Simulation summary

CuMg2InSe4 (space group I-4, No. 82) / HSE06 / computed least direct gap 1.89 eV
HfCu2 (space group P6/mmm, No. 191) / r2SCAN / computed band gap 0.00 eV